Simulation summary

formula	space group	functional	result
K6SiO4Br2	#216	r2SCAN+rVV10	cell volume (Z = 4) 1278 Å³; volume per atom 24.58 Å³
SrLi2Y3S6	#12	PET-OMat-S (machine-learned potential)	cell volume (Z = 2) 528.2 Å³
BiLuO3	R3c	PET-MAD-S 1.6 (machine-learned potential)	cell volume (hexagonal axes, 30 atoms) 450.2 Å³; volume per atom 15.01 Å³
TiVRuC	#164	optB86b-vdW	cell volume (8 atoms) 95.02 Å³
ScTa3Ag4	#107	r2SCAN+SOC	cell volume 286.1 Å³; number of atoms in the cell 16
ordered Cd0.2Mg0.2Zn0.6O	#1	PBEsol	cell volume (10 atoms) 126.1 Å³
hexagonal MnPtGa	P63/mmc	revTPSS	cell volume 86.76 Å³; number of formula units Z 2
chalcopyrite CdGeP2	I-42d	r2SCAN	cell volume (16 atoms) 359.6 Å³